DFT results

Crystal, Symmetry, Functional, Long-wavelength limit of the optical refractive index n_∞, Electronic part of the relative permittivity (ε_el), Refractive index at a wavelength of 589 nm, Static electronic birefringence, Birefringence Δn at 589 nm, Photon energy at which the direct absorption coefficient reaches 1 μm⁻¹ [eV]
Ni3Se4Tl2, "Fmmm, No. 69", r2SCAN shifted to the HSE06 gap, 3.38, 11.4, 4.29, 0.066, 0.367, 1.53